NaLaFeO4 (sodium lanthanum iron oxide) (I4mm) was studied in r²SCAN+U, where its saturation magnetic polarisation Js equals 0.53 T and its spin polarisation P(EF) equals 100 %.
K2MnSe3 (potassium manganese selenide) (C2/c) was studied in r²SCAN+rVV10, where its saturation magnetic polarisation Js equals 0.21 T and its spin polarisation P(EF) equals 96 %.
Within r²SCAN+U, MgFeCrO4 (P4122) is found to have a saturation magnetic polarisation Js of 0.32 T.
Within r²SCAN+rVV10, BaCaSb (barium calcium antimonide) (P4/nmm) is found to have a saturation magnetic polarisation Js of 0.10 T and a spin polarisation P(EF) of 84 %.
CuSO4·5H2O (P-1) was studied in r²SCAN+rVV10, where its saturation magnetic polarisation Js equals 0.067 T.
Within r2SCAN, the V-Cr-Pt compound VCr2Pt9 (P4/mmm) is found to have a saturation magnetic polarisation Js of 0.47 T and a spin polarisation P(EF) of 53 %.
Ba3MgFe2O9 (barium magnesium iron oxide) (P-3m1) was studied in r²SCAN+U, where its saturation magnetic polarisation Js equals 0.39 T and its spin polarisation P(EF) equals -41 %.
LaMgCo2Ge2 (lanthanum magnesium cobalt germanide) (P4mm) was studied in r2SCAN, where its saturation magnetic polarisation Js equals 0.20 T and its spin polarisation P(EF) equals 20 %.